Computed values

1. CoFeO2(OH)2 [C2/m]: r2SCAN+rVV10 net moment 0.00 μB/atom
2. 2H-BaNiO3 [P63/mmc]: r2SCAN net moment 0.00 μB/atom
3. rhombohedral MgFeCl6 [R-3], AFM, alternating (0001) planes: PBEsol net moment 0.00 μB/atom
4. LaZr2Ga2 [I4/mmm]: r2SCAN net moment 0.37 μB/atom
5. orthorhombic CuAsO3 [Pnna]: r2SCAN net moment 0.00 μB/atom
6. Sr3Ge2O7 [I4/mmm]: r2SCAN net moment 0.00 μB/atom
7. monoclinic MnIF [P21/c]: r2SCAN+U+rVV10 net moment 0.00 μB/atom
8. tetragonal Mg2GaAsN4 [I-4]: r2SCAN net moment 0.00 μB/atom